Simulation summary

formula	space group	method	remark	result	lab value
TaCo2Be	P4/mmm	DFT-PBEsol	-	density ρ 11.44 g cm⁻³; ΔE vs. competing phases 131 meV per atom; density of states at the Fermi level 0.97 per eV per atom	-
strontium palladium zinc antimonide (Sr2Pd4ZnSb3)	P-4m2, #115	DFT-r2SCAN	-	density ρ 7.65 g cm⁻³	-
RhPdAl2	Fm-3m	DFT-PBEsol	-	density ρ 8.02 g cm⁻³; density of states at the Fermi level 0.55 per eV per atom	-
rubidium barium tantalum sulfide (RbBaTaS4)	Pnma, #62	DFT-r2SCAN	-	density ρ 4.21 g cm⁻³; ΔE vs. competing phases -40 meV per atom; cohesive energy per atom 4.96 eV atom⁻¹	-
beryllium telluride (BeTe)	P4_2/mnm, #136	r2SCAN+rVV10	-	density ρ 4.83 g cm⁻³; ΔE vs. competing phases 77 meV per atom; cohesive energy per atom 3.58 eV atom⁻¹	BeTe (F-43m): cohesive energy = 661 kJ/mol (heats of formation); BeTe (zincblende, F-43m): density = 5.09 g/cm³ (calculated density)
titanium sulfide (Ti5S2)	C2/c, #15	DFT-r2SCAN	-	density ρ 4.72 g cm⁻³; ΔE vs. competing phases 77 meV per atom; cohesive energy per atom 5.16 eV atom⁻¹; density of states at the Fermi level 0.78 per eV per atom	-
GaMoO2	P2/c	r2SCAN+U	-	density ρ 6.14 g cm⁻³	-
magnesium indium gallium oxide (MgIn2Ga2O7)	P6_3mc, #186	DFT-r2SCAN	-	density ρ 6.05 g cm⁻³; ΔE vs. competing phases 33 meV per atom; cohesive energy per atom 4.81 eV atom⁻¹	-
MnInGaTe4	I-4	DFT-PBEsol	not the ground state	density ρ 5.650 g cm⁻³; average nearest-neighbor distance ⟨d_NN⟩ 2.670 Å; length of lattice vector a 6.038 Å; length of lattice vector c 12.09 Å; avg. NN distance at the Mn site (4 neighbors) 2.692 Å	-
Br2FNbO	Imm2, #44	rev-vdW-DF2	-	density ρ 3.91 g cm⁻³; ΔE vs. competing phases 68 meV per atom	-
thallium promethium selenide (TlPm4Se3)	I4/mmm, #139	r2SCAN+rVV10	-	density ρ 7.79 g cm⁻³; ΔE vs. competing phases -9 meV per atom; density of states at the Fermi level 0.29 per eV per atom	-
bismuth molybdenum oxide (BiMoO3)	R3c, #161	r2SCAN+rVV10	-	density ρ 9.09 g cm⁻³; ΔE vs. competing phases 268 meV per atom; cohesive energy per atom 4.91 eV atom⁻¹	-
cesium copper gold bromide (Cs2CuAuBr6)	I4/mmm, #139	DFT-HSE06	-	density ρ 4.752 g cm⁻³; average nearest-neighbor distance ⟨d_NN⟩ 2.703 Å; length of lattice vector a 7.793 Å; length of lattice vector c 11.57 Å	-
La-Au-Al compound La2AuAl7	P4mm, #99	DFT-r2SCAN	-	density ρ 5.242 g cm⁻³; average nearest-neighbor distance ⟨d_NN⟩ 2.715 Å; length of lattice vector a 4.370 Å; length of lattice vector c 11.01 Å; avg. NN distance at the Au site (5 neighbors) 2.558 Å	-
Ag2CdSnS4	I-42m	DFT-r2SCAN	-	density ρ 4.86 g cm⁻³; ΔE vs. competing phases 8 meV per atom; cohesive energy per atom 3.19 eV atom⁻¹	Ag2CdSnS4 (orthorhombic, Cmc21): density = 4.9521 g/cm³ (X-ray density)
neodymium zirconium oxide (Nd2Zr3O9)	P-1, #2	DFT-r2SCAN	-	density ρ 6.29 g cm⁻³; ΔE vs. competing phases 7 meV per atom	-
Au4Ge2Si2Y3	Immm, #71	DFT-r2SCAN	-	density ρ 9.76 g cm⁻³	-
AuLaS2SeSr	Cmcm, #63	r2SCAN+rVV10	elastically unstable	density ρ 6.14 g cm⁻³	-
O4SSi	Pnma, #62	r2SCAN+rVV10	-	density ρ 2.45 g cm⁻³; ΔE vs. competing phases 88 meV per atom; cohesive energy per atom 5.16 eV atom⁻¹	-
Ni4TaNb3Sb4O24	P2	r2SCAN+U	-	density ρ 6.41 g cm⁻³; ΔE vs. competing phases 9 meV per atom	-
thulium chromium germanide (TmCrGe)	P-62m, #189	DFT-r2SCAN	-	density ρ 8.33 g cm⁻³; ΔE vs. competing phases 3 meV per atom; density of states at the Fermi level 0.20 per eV per atom	-
zirconium tantalum telluride (Zr2TaTe6)	C2/m, #12	DFT-r2SCAN	-	density ρ 6.71 g cm⁻³; ΔE vs. competing phases 29 meV per atom; cohesive energy per atom 4.47 eV atom⁻¹; density of states at the Fermi level 0.40 per eV per atom	-
GeMnN2	P6_3/mmc, #194	DFT-PBEsol	-	density ρ 6.212 g cm⁻³; average nearest-neighbor distance ⟨d_NN⟩ 1.931 Å; length of lattice vector a 2.850 Å; length of lattice vector c 11.82 Å; avg. NN distance at the Mn site (6 neighbors) 1.941 Å	GeMnN2 (MgGeN2 type, orthorhombic, Pna21): density = 5.15 g/cm³ (hydrostatic displacement in CCl4)
lanthanum nickel boride (LaNiB)	Pbam, #55	DFT-r2SCAN	-	density ρ 6.91 g cm⁻³; ΔE vs. competing phases 149 meV per atom; cohesive energy per atom 5.21 eV atom⁻¹; density of states at the Fermi level 0.51 per eV per atom	-